r²SCAN predicts that Ti₂CoPt₉ (space group P4/mmm, #123) has a total spin moment of 0.00 μB/formula unit.
r²SCAN gives CaCr₂B₆ (space group Immm, #71) a total spin moment of 0.00 μB/formula unit.